DFT results

* Ho$_2$Cu$_4$As$_5$ (I4/mmm, No. 139): r2SCAN+rVV10 ΔH$_f$ -0.68 eV atom⁻¹
* WAlO$_4$ (C2/m, No. 12): r2SCAN ΔH$_f$ -2.71 eV atom⁻¹
* ZrScTi$_2$Ni$_8$In$_4$ (I4/mmm, No. 139): r2SCAN ΔH$_f$ -0.43 eV atom⁻¹
* RbInHfCl$_6$ (P$\bar{3}$1c, No. 163): r2SCAN+rVV10 ΔH$_f$ -1.96 eV atom⁻¹
* GdThAs$_2$ (R$\bar{3}$m, No. 166): r2SCAN+rVV10 ΔH$_f$ -1.70 eV atom⁻¹
* Lu2Sn2O7 (Fd-3m): r2SCAN ΔH$_f$ -2.79 eV atom⁻¹
* MgLaCu$_2$ (P6$_3$/mmc, No. 194): r2SCAN (remark: doubtful: it includes the strain energy of another functional's geometry) ΔH$_f$ -0.15 eV atom⁻¹
* MgZr$_2$As$_2$ (P4/mbm, No. 127): r2SCAN ΔH$_f$ -0.96 eV atom⁻¹
* CaLa4N4 (I4/m): PET-OMat-S (machine-learned potential) ΔH$_f$ -1.19 eV atom⁻¹
* Ni3RhGe8 (Pm-3m): r2SCAN ΔH$_f$ -0.16 eV atom⁻¹
* BaCo$_2$(AsO$_4$)$_2$ (R$\bar{3}$, No. 148): r2SCAN ΔH$_f$ -1.74 eV atom⁻¹
* C$_4$H$_{16}$I$_4$N$_2$O$_2$Sn (P2$_1$/c, No. 14): r2SCAN+rVV10 ΔH$_f$ -0.44 eV atom⁻¹
* brownmillerite Sr$_2$Fe$_2$O$_5$ (Ima2, No. 46): r2SCAN+U ΔH$_f$ -2.42 eV atom⁻¹; vs lab value: formation enthalpy = -509.6 kcal/mol (298 K)
* V$_3$Cr (P4/mmm, No. 123): RPA@r2SCAN ΔH$_f$ -0.02 eV atom⁻¹
* AgRhPuO$_6$ (C2/c, No. 15): r2SCAN ΔH$_f$ -1.46 eV atom⁻¹
* LiSnAs (P63mc): PBEsol+D3(BJ) ΔH$_f$ -0.27 eV atom⁻¹